Computed values

YFeNi$_{4}$ in F$\bar{4}$3m | PET-OMat-S (machine-learned potential) | shear modulus (Hill average): 44.76 GPa | Young's modulus (Hill average): 121.0 GPa | elastic constant C11: 196.8 GPa | elastic constant C12: 105.2 GPa | elastic constant C44: 44.06 GPa | Poisson's ratio (Hill average): 0.351